First-principles data

defect chalcopyrite ZnAl$_{2}$Se$_{4}$(100) deposited on cubic LaN(100)
functional: r2SCAN+rVV10
work of separation: 0.38 J/m²
shortest distance across: 3.31 Å
interface dipole: 1.60 eV

tetragonal NbPd$_{3}$(001) deposited on hexagonal NbN(10$\bar{1}$0)
functional: r2SCAN+rVV10
work of separation: 3.43 J/m²
shortest distance across: 2.03 Å
contact potential: -0.84 eV

cubic CaTe(100) deposited on cubic Ar(100), lattice match 2
functional: r2SCAN+rVV10
work of separation: 0.104 J/m²
shortest distance across: 3.31 Å
interface dipole: 0.375 eV

Rh(111) on Ca-ended CaTiO3(010) (orthorhombic perovskite structure)
functional: r2SCAN+rVV10
remark: this method failed a lab check: a work of adhesion's change between two substrates
work of separation: 1.25 J/m²
work of adhesion (at most twice the metal's surface energy): 1.25 J/m²
contact angle: 122 degrees

perovskite SrBiO$_{3}$(10$\bar{1}$) deposited on cubic SrCl$_{2}$(110)
functional: r2SCAN+rVV10
work of separation: 0.729 J/m²
shortest distance across: 2.39 Å
interface dipole: 0.0703 eV

monoclinic ZrSe$_{3}$(001) deposited on tetragonal ZnGeP$_{2}$(110)
functional: r2SCAN+rVV10
work of separation: 0.34 J/m²
shortest distance across: 3.09 Å
interface dipole: -0.50 eV

orthorhombic SrZnO$_{2}$(100) deposited on hexagonal WSe$_{2}$(0001), lattice match 2
functional: r2SCAN+rVV10
work of separation: 0.345 J/m²
shortest distance across: 2.64 Å
interface dipole: 0.170 eV

TiAl(101) deposited on HfO$_{2}$(100) (polar orthorhombic hafnia structure)
functional: r2SCAN+rVV10
remark: this method failed a lab check: a work of adhesion's change between two substrates
work of separation: 2.09 J/m²
work of adhesion (at most twice the metal's surface energy): 2.09 J/m²
contact angle: 89 degrees

P42/mnm TiO2(110) on P42/nmc ZrO2(100)
functional: r2SCAN+rVV10
work of separation: 1.29 J/m²
shortest distance across: 1.74 Å
interface dipole: 1.62 eV

Cu(111) deposited on TaN-terminated TaN(10$\bar{1}$1) (tungsten carbide structure)
functional: r2SCAN+rVV10
work of separation: 2.69 J/m²
work of adhesion (at most twice the metal's surface energy): 2.69 J/m²
contact angle: 63.0 degrees
spacing: 2.07 Å

Mo(110) deposited on CaMoO$_{4}$(001) (scheelite type)
functional: r2SCAN+rVV10
remark: this method failed a lab check: a work of adhesion's change between two substrates
work of separation: 1.60 J/m²
work of adhesion (at most twice the metal's surface energy): 1.60 J/m²
contact angle: 122 degrees

Fm-3m TiN(100) on R-3m Bi2Te3(0001)
functional: r2SCAN+rVV10
remark: this method failed a lab check: work of separation
work of separation: 0.572 J/m²

2H-AgAlO$_{2}$(10$\bar{1}$0) deposited on cubic ZnSe(110)
functional: r2SCAN+rVV10
work of separation: 0.566 J/m²
shortest distance across: 2.06 Å
interface dipole: -0.564 eV

tetragonal WO$_{3}$(001) deposited on orthorhombic Sr$_{2}$Si(001)
functional: r2SCAN+rVV10
work of separation: 1.97 J/m²
shortest distance across: 1.72 Å

monoclinic SrGeO$_{3}$(100) deposited on hexagonal YCuO$_{2}$(10$\bar{1}$0), lattice match 2
functional: r2SCAN+rVV10
work of separation: 0.785 J/m²
shortest distance across: 2.32 Å
interface dipole: -1.52 eV

orthorhombic HfSi$_{2}$(021) deposited on C49 ZrSi$_{2}$(021)
functional: r2SCAN+rVV10
work of separation: 3.41 J/m²
shortest distance across: 2.40 Å
contact potential: 0.0338 eV